DFT results

Crystal, Space group, measured, Method, Remark, Heat of formation [eV atom⁻¹]
NbFeCa₂O₆, "P2₁/c, no. 14", -, DFT-PBE, -, -2.53
KO₃Br, "R3m, no. 160", formation enthalpy -360.2 kJ/mol (298 K), PBE+D3(BJ), doubtful: it includes the strain energy of another functional's geometry, -0.73
FeK₃F₆, "Fm3̄m, no. 225", -, r2SCAN+U, -, -2.91
Hg₂Ho, "P6/mmm, no. 191", -, DFT-PBEsol, -, -0.52
Mn₂ZnN₂, "P6₃/mmc, no. 194", -, DFT-r2SCAN, -, -0.32
MoScN₂, "P6₃/mmc, no. 194", -, DFT-r2SCAN, -, -1.23
Zr₃NbN₄, "P6̄m2, no. 187", -, DFT-PBEsol, -, -1.72
KTP-type potassium vanadyl phosphate, -, -, r2SCAN+U, -, -2.59
Nb₃B₂, "P4/mbm, no. 127", -, DFT-r2SCAN, -, -0.71
Hg2SeTe, P-4m2, -, DFT-PBE, doubtful, -0.16
Sr2Bi2O2Se3, C2/m, -, DFT-PBE, -, -1.52
Au₂PtK₄, "I4̄2d, no. 122", -, DFT-r2SCAN, -, -0.17